compound, space group, theory, remark, result
Ru2PdNiGe4, Pm, PBEsol, -, cell volume 115.8 Å³; number of formula units Z 1
rhombohedral ZnIn4P4S, R3m, HSE06, -, unit cell volume (hexagonal axes) 742.1 Å³; number of formula units Z 3
Nb7Co6, R-3m, PBEsol, -, "unit-cell volume (hexagonal axes, 39 atoms) 538.9 Å³"
orthorhombic Ga3AlNSb3, Pmm2, PET-MAD-S 1.6 (machine-learned potential), -, cell volume V (8 atoms) 189.8 Å³; volume per atom 23.72 Å³
monoclinic MnZn5O6, Cm, PBE, not the ground state, volume of the unit cell 300.5 Å³; number of atoms in the cell 24
BiTaO4, Pmn21, SevenNet-0 (machine-learned potential), -, cell volume V (Z = 2) 176.8 Å³
LaTiSnO6, I-4, LDA, -, conventional cell volume (Z = 2) 235.0 Å³
rhombohedral HgCd3STe3, R3m, TM, -, conventional cell volume (hexagonal axes) 768.5 Å³; number of formula units Z 3; volume per atom 32.02 Å³